{"formula": "Ba₃V₂O₇", "sg": "P2₁/m, No. 11", "xc": "r2SCAN meta-GGA", "unit cell volume (24 atoms) [Å³]": 351.6}
{"formula": "C₉H₁₂F₉OP", "sg": "R3c, No. 161", "xc": "r2SCAN+rVV10", "cell volume (hexagonal axes) [Å³]": 1853, "number of atoms in the cell": 192, "volume per atom [Å³]": 9.650}
{"formula": "LaLu₂Zn", "sg": "P4mm, No. 99", "xc": "N12", "unit-cell volume (4 atoms) [Å³]": 109.5, "volume per atom [Å³]": 27.38}
{"formula": "Sr2PdCu2", "sg": "C2/c", "xc": "r2SCAN meta-GGA", "cell volume [Å³]": 457.4, "number of formula units Z": 4, "volume per atom [Å³]": 22.87}
{"formula": "Sr16Sc7GaW8O48", "sg": "P-1", "xc": "r2SCAN+U", "unit cell volume [Å³]": 1030, "number of atoms in the cell": 80}
{"formula": "chalcopyrite cadmium silicon phosphide", "xc": "DFT-LDA", "volume of the unit cell [Å³]": 326.5, "number of formula units Z": 4}
{"formula": "Fe3CoN4", "sg": "P-43m", "xc": "OFR2", "cell volume (Z = 1) [Å³]": 74.22}
{"formula": "MgHfCu2Ga2", "sg": "P-3m1", "xc": "PET-OMAD-S (machine-learned potential)", "unit cell volume (6 atoms) [Å³]": 94.09}